Computed values

We ran the free ion's multiplets on La4NpN5 (I4/mmm, No. 139) and found that its free f ion's effective moment at 300 K is 3.8 μB.

We ran the free ion's multiplets on SmAl2Ge2 (P-3m1, No. 164) and found that its free f ion's effective moment at 300 K is 1.6 μB.

When YbNi4P2 (P42/mnm, No. 136) is calculated with the free ion's multiplets, the free f ion's effective moment at 300 K is 4.5 μB.

When EuGeTaO6 (P312, No. 149) is calculated with the free ion's multiplets, the free f ion's effective moment at 300 K is 3.1 μB.